Computed values

| compound | space group | theory | remark | net magnetic moment [μB/formula unit] |
|---|---|---|---|---|
| Pd2Co4Fe2Mn | P3m1, No. 156 | GGA-PBEsol | another spin order may be lower | 11.77 |
| CuEuSrO4 | I4mm, No. 107 | r²SCAN | another spin order may be lower | 6.09 |
| InAgCoMg | P-42m, No. 111 | r²SCAN | another spin order may be lower | 1.47 |
| NiPd | R-3m, No. 166 | BLYP | - | 1.03 |
| TiZrGeSi3 | C2, No. 5 | GGA-PBEsol | - | 0.00 |
| Sc3CeRb4Te8 | R-3m, No. 166 | r2SCAN+rVV10 | - | 1.00 |
| Fe2AgLiO4 | P-3m1, No. 164 | r2SCAN+U | - | 0.00 |
| IrHfAg2O5 | Pm, No. 6 | r²SCAN | the magnetic order is undecided | 0.69 |
| AlZr2Ge | Amm2, No. 38 | LDA | - | 0.00 |
| Gd2KN2 | I4/mmm, No. 139 | r²SCAN | the magnetic order is undecided | 0.00 |
| CsCd4As3 | R-3m | r²SCAN | - | 0.00 |
| LaIrSi-type PtBaAs | - | r²SCAN | - | 0.00 |